DFT results

compound; symmetry; functional; formation energy [eV per atom]
BeZn₂Se₂Te; P3m1; r2SCAN; -0.7
BaCa2Zn3; P4/mmm; r2SCAN; -0.2